Computed values

PBE+U run on Li2Gd2Si3 (space group Cmcm) finished: net magnetic moment per formula unit = 0.00 μB
r²SCAN+rVV10 run on walstromite (Ca2BaSi3O9) finished: net magnetic moment per formula unit = 0.00 μB
r²SCAN+rVV10 run on Ba2Si5Se12 (space group P1, #1) finished: net magnetic moment per formula unit = 0.00 μB
LDA run on silver cobalt fluoride (AgCoF4) (space group Cmmm, #65) finished: net magnetic moment per formula unit = 0.00 μB
PBEsol run on CuGeF6 (space group P-31c) (remark: another spin order may be lower) finished: net magnetic moment per formula unit = 1.00 μB
r2SCAN run on Sc4La4BO10 (space group C2/m, #12) finished: net magnetic moment per formula unit = 0.00 μB
r2SCAN run on V2Fe intermetallic (space group I4/mmm, #139) (remark: doubtful) finished: net magnetic moment per formula unit = 0.26 μB
r2SCAN run on scandium manganese oxide (ScMnO3) (space group R-3c, #167) (remark: another spin order may be lower) finished: net magnetic moment per formula unit = 4.0 μB
r2SCAN run on sodium yttrium vanadium oxide (Na3YV2O8) (space group P-3m1, #164) finished: net magnetic moment per formula unit = 0.00 μB
r2SCAN run on lithium copper plutonium sulfide (Li2Cu2PuS4) (space group C2/m, #12) finished: net magnetic moment per formula unit = 4.00 μB
r²SCAN+rVV10 run on rubidium calcium chloride (Rb2CaCl4) (space group I4/mmm, #139) finished: net magnetic moment per formula unit = 0.00 μB
r2SCAN run on B1 uranium monoantimonide (remark: another spin order may be lower) finished: net magnetic moment per formula unit = 2.89 μB
r²SCAN+rVV10 run on Li3LaBi2 (space group P-3m1) finished: net magnetic moment per formula unit = 0.00 μB
r2SCAN run on Ti4ON3 (space group Pm-3m, #221) finished: net magnetic moment per formula unit = 0.00 μB
r²SCAN+U run on lutetium nickel oxide (Lu3Ni5O12) (space group Ia-3d, #230) finished: net magnetic moment per formula unit = 0.00 μB
r2SCAN run on SrLiHF2 (space group P4/mmm, #123) finished: net magnetic moment per formula unit = 0.00 μB
r2SCAN run on Ti2VTe4 (space group Cm) finished: net magnetic moment per formula unit = 0.00 μB
PBEsol run on hafnium titanium vanadium oxide (Hf2TiVO8) (space group Imm2, #44) (remark: another spin order may be lower) finished: net magnetic moment per formula unit = 1.00 μB
r2SCAN run on rubidium barium manganese oxide (RbBaMnO3) (space group Cmce, #64) (remark: another spin order may be lower) finished: net magnetic moment per formula unit = 4.00 μB
r2SCAN run on calcium iron tungsten oxide (Ca4FeWO8) (space group Cmmm, #65) finished: net magnetic moment per formula unit = 0.00 μB
r²SCAN+rVV10 run on Ta2Co intermetallic (space group I4/mcm, #140) finished: net magnetic moment per formula unit = 0.00 μB
r2SCAN run on TiRb3Cl2F4 (space group P4/mmm, #123) finished: net magnetic moment per formula unit = 0.00 μB
LDA run on BaReF6 (space group R-3) (remark: other calculations of this phase find no net moment) finished: net magnetic moment per formula unit = 3.00 μB
r2SCAN run on thallium lead oxide (Tl2PbO2) (space group R-3m, #166) finished: net magnetic moment per formula unit = 0.00 μB
r2SCAN run on Heusler FeCo2Ge (space group Fm-3m) finished: net magnetic moment per formula unit = 6.0 μB
r2SCAN run on SmMn3Sb3 (space group Cmcm) (remark: 4f moments left out) finished: net magnetic moment per formula unit = 0.00 μB
r2SCAN run on thallium copper fluoride (Tl3CuF6) (space group C2/m, #12) finished: net magnetic moment per formula unit = 0.00 μB
r²SCAN+U run on Li3Fe(BO3)2 (space group P21/c) finished: net magnetic moment per formula unit = 0.00 μB
r2SCAN run on orthorhombic lanthanum titanium trioxide finished: net magnetic moment per formula unit = 0.00 μB
HSE06 run on Cd4CsS4Br (space group P3m1, #156) finished: net magnetic moment per formula unit = 0.00 μB
r2SCAN run on Sc2Rh9Zn9 (space group C2/m) finished: net magnetic moment per formula unit = 0.00 μB
r²SCAN+U run on manganese iron oxide (MnFeO2) (space group I41/a, #88) finished: net magnetic moment per formula unit = 0.00 μB